We ran r2SCAN on Sr2Ca2SbAsO in I4mm and found that its refractive indices for light polarised (across c) is 2.697 and its refractive indices for light polarised (along c) is 2.590. We ran r2SCAN+rVV10 on glassy Ge15S50Te35 (remark: a learned potential made the glass) and found that its density is 3.94 g/cm³. When SrY2Te4 in Pnma is calculated with r2SCAN+rVV10, the energy above hull is 0.0 meV/atom, the cohesive energy is 4.74 eV/atom, the density is 5.40 g/cm³ and the formation energy with spin-orbit coupling is -1.780 eV/atom. We ran r2SCAN+U on CuCrTiO4 in Cm and found that its volume is 10.9 Å³ per atom. We ran r2SCAN on Co3In2Ge2 in C2/m and found that its field gradient Vzz (In) is 10.7 ×10²¹ V/m², its field gradient's asymmetry (In) is 0.87, its quadrupole coupling size (In) is 200 MHz, its highest NQR line (In) is 31.2 MHz, its field gradient Vzz (Ge) is 18.0 ×10²¹ V/m² and its field gradient's asymmetry (Ge) is 0.49. We ran r2SCAN on Ta3V8Au in P3m1 and found that its states at the Fermi level is 0.90 per eV per atom. When Ni5GeO4(BO3)2 in Pmc21 is calculated with r2SCAN+U (remark: the magnetic order is undecided), the largest atomic moment is 1.68 μB, the magnetisation is 0.14 T and the lead of parallel spins over the best other order is -22 meV per magnetic atom. When PtCu2Zn8 in Imm2 is calculated with r2SCAN, the field gradient Vzz (Cu) is 1.49 ×10²¹ V/m², the field gradient's asymmetry (Cu) is 0.91, the quadrupole coupling size (Cu) is 7.91 MHz and the highest NQR line (Cu) is 4.47 MHz. When the (101) surface of Nb4AlB in P4/mcc (3.9 Å film) is calculated with HSE12, the theoretical band gap is 0.00 eV. When Co3MnN4 in I-42m is calculated with r2SCAN, the mean Bader basin volume (Co) is 9.3 Å³, the mean Bader basin volume (Mn) is 8.2 Å³ and the mean Bader basin volume (N) is 10.7 Å³. We ran r2SCAN on TiRu3 in Pm-3m (on the lattice of TiCo3) and found that its lowest optical phonon at the zone centre (negative if imaginary) is 219.8 cm⁻¹. We ran r2SCAN+rVV10 on the cubic MgAg(100)/cubic InAs(110) interface and found that its shortest distance across is 2.59 Å and its interface dipole is -0.30 eV. We ran r2SCAN on Rb in I41/amd and found that its width of hyperbolic range is 0.00 eV and its mean interband ε2 from 800 to 2500 nm is 0.35. We ran r2SCAN+rVV10 with HSE06 band edges on Cd_Te in MgCdTe2 in Cm (2a site at (0.81, 0, 0.93)) (remark: further charges may be stable) and found that its transition level above valence band (+2/0) is 1.22 eV, its transition level below conduction band (+2/0) is 1.17 eV, its transition level above valence band (0/-1) is 2.13 eV and its transition level below conduction band (0/-1) is 0.26 eV. When amorphous Zn33Sn26In21Ga20 oxide is calculated with r2SCAN+rVV10 (remark: a learned potential made the glass; this method failed its lab check; its conductivities tend to be low), the Allen-Feldman thermal conductivity at 300 K is 0.806 W/(m K) and the thermal diffusivity at 300 K is 0.316 mm²/s. When YNi2In4 in Pnma is calculated with r2SCAN, the states at the Fermi level is 0.42 per eV per atom. When CrNiRh4Ga2 in P4/mmm is calculated with r2SCAN, the volume is 13.3 Å³ per atom. When CsTlWBr6 in P-31c is calculated with r2SCAN+U+rVV10, the volume is 39.3 Å³ per atom. We ran r2SCAN on CaIn6Sn in P4/mmm and found that its colour CIELAB (L*) is 93, its colour CIELAB (a*) is 0.00, its colour CIELAB (b*) is 0.00 and its colour CIELAB (C*) is 1. When LaMn4P12 in Im-3 is calculated with r2SCAN, the field gradient's asymmetry (P) is 0.62. When YTa(PO4)2(SO4) in Cc is calculated with r2SCAN, the largest Pockels coefficient is 3.04 pm/V, the largest n3r is 14.3 pm/V and the largest n3r over the permittivity along the field is 1.65 pm/V. We ran r2SCAN on CaPdSn4 in Cmmm and found that its quadrupole coupling size (Pd) is 41.2 MHz and its highest NQR line (Pd) is 12.4 MHz. When Ba4IrO6 in R-3c is calculated with r2SCAN, the bulk modulus is 88 GPa. When Ca5Al2P6 in Pbam is calculated with r2SCAN shifted to the HSE06 gap, the refractive index at long wavelengths is 2.88, the electronic permittivity is 8.29, the refractive index at 589 nm is 3.31, the birefringence at long wavelengths is 0.166, the birefringence at 589 nm is 0.504 and the onset of direct absorption at 1 per μm is 1.29 eV.